{"formula": "hexagonal InAlS3", "sg": "#194", "xc": "LDA", "volume of the conventional unit cell (10 atoms) [Å³]": 200.1}
{"formula": "monoclinic TaMo3N4", "sg": "#10", "xc": "r2SCAN", "unit cell volume [Å³]": 81.68, "number of atoms in the cell": 8}
{"formula": "LiBa2Mg2Al5N8", "sg": "P42/m", "xc": "HSE06", "volume of the unit cell (Z = 4) [Å³]": 892.1}
{"formula": "rhombohedral AuScO2", "sg": "#166", "xc": "PBEsol", "cell volume V (hexagonal axes, 12 atoms) [Å³]": 163.2, "volume per atom [Å³]": 13.60}
{"formula": "Na2ScSbS4", "sg": "Imma", "xc": "r2SCAN", "unit cell volume [Å³]": 681.6, "number of atoms in the cell": 32}
{"formula": "cubic KH", "sg": "#225", "xc": "PBEsol+D3(BJ)", "unit cell volume [Å³]": 163.1, "number of atoms in the cell": 8}
{"formula": "monoclinic Al5PSb3As", "sg": "#8", "xc": "PBEsol", "conventional cell volume (20 atoms) [Å³]": 519.5, "volume per atom [Å³]": 25.98}
{"formula": "Rh4Ni", "sg": "I4/m", "xc": "HSE03", "unit cell volume [Å³]": 129.9, "number of atoms in the cell": 10}